According to r²SCAN+rVV10, hexagonal CrSeS in P6$_3$mc (evaluated at temperature T = 300 K) has a wavenumber below which vibrational modes carry 50% of the heat current of 72 cm-1 and a wavenumber below which vibrational modes carry 90% of the heat current of 126 cm-1.

At the r²SCAN+U level, cubic ZnCoAl$_4$O$_8$ in F$\bar{4}$3m (evaluated at temperature T = 300 K) shows a wavenumber below which vibrational modes carry 50% of the heat current of 103 cm-1 and a wavenumber below which vibrational modes carry 90% of the heat current of 303 cm-1.

At the r²SCAN+U level, monoclinic BaNi$_3$FeO$_8$ in C2/m (evaluated at temperature T = 300 K) shows a wavenumber below which vibrational modes carry 50% of the heat current of 124 cm-1 and a wavenumber below which vibrational modes carry 90% of the heat current of 261 cm-1.

At the r2SCAN meta-GGA level, trigonal CaBiRuO$_6$ in P$\bar{3}$1c (evaluated at temperature T = 300 K) shows a wavenumber below which vibrational modes carry 50% of the heat current of 54 cm-1 and a wavenumber below which vibrational modes carry 90% of the heat current of 141 cm-1.

According to r²SCAN+rVV10, SrHfTe3 in C2/m (at 300 K) has a wavenumber below which vibrational modes carry 50% of the heat current of 28 cm-1 and a wavenumber below which vibrational modes carry 90% of the heat current of 85 cm-1.

At the r2SCAN meta-GGA level, marcasite-type OsAs$_2$ (evaluated at temperature T = 600 K) shows a wavenumber below which vibrational modes carry 50% of the heat current of 94 cm-1 and a wavenumber below which vibrational modes carry 90% of the heat current of 204 cm-1.

At the r2SCAN meta-GGA level, CdBeS2 in Pmc21 (at 300 K) shows a wavenumber below which vibrational modes carry 50% of the heat current of 42 cm-1 and a wavenumber below which vibrational modes carry 90% of the heat current of 163 cm-1.

At the r²SCAN+rVV10 level, USb2O6 in C2/m (at 300 K) shows a wavenumber below which vibrational modes carry 50% of the heat current of 53 cm-1 and a wavenumber below which vibrational modes carry 90% of the heat current of 262 cm-1.

At the r²SCAN+rVV10 level, monoclinic Ba$_3$B$_2$S$_6$ in C2/c (evaluated at temperature T = 300 K) shows a wavenumber below which vibrational modes carry 50% of the heat current of 40 cm-1 and a wavenumber below which vibrational modes carry 90% of the heat current of 91 cm-1.

At the r2SCAN meta-GGA level, Sr2ZrSnO6 in P21/c (at 300 K) shows a wavenumber below which vibrational modes carry 50% of the heat current of 65 cm-1 and a wavenumber below which vibrational modes carry 90% of the heat current of 262 cm-1.

At the r²SCAN+rVV10 level, Ge3SeS2 in P21/m (at 600 K) shows a wavenumber below which vibrational modes carry 50% of the heat current of 58 cm-1 and a wavenumber below which vibrational modes carry 90% of the heat current of 109 cm-1.

At the r2SCAN meta-GGA level, rhombohedral ZnO in R3m (evaluated at temperature T = 300 K) shows a wavenumber below which vibrational modes carry 50% of the heat current of 73 cm-1 and a wavenumber below which vibrational modes carry 90% of the heat current of 162 cm-1.

At the r2SCAN meta-GGA level, cubic TiMnCoGe in F$\bar{4}$3m (evaluated at temperature T = 300 K) shows a wavenumber below which vibrational modes carry 50% of the heat current of 153 cm-1 and a wavenumber below which vibrational modes carry 90% of the heat current of 267 cm-1.

At the r²SCAN+rVV10 level, tetragonal CsKCa$_2$Sb$_2$ in P4mm (evaluated at temperature T = 300 K) shows a wavenumber below which vibrational modes carry 50% of the heat current of 34 cm-1 and a wavenumber below which vibrational modes carry 90% of the heat current of 188 cm-1.

At the r²SCAN+rVV10 level, BiAlS3 in P21/c (at 300 K) shows a wavenumber below which vibrational modes carry 50% of the heat current of 29 cm-1 and a wavenumber below which vibrational modes carry 90% of the heat current of 119 cm-1.

According to r2SCAN meta-GGA, monoclinic AgGeO(AsO$_4$) in C2/c (evaluated at temperature T = 600 K) has a wavenumber below which vibrational modes carry 50% of the heat current of 77 cm-1 and a wavenumber below which vibrational modes carry 90% of the heat current of 359 cm-1.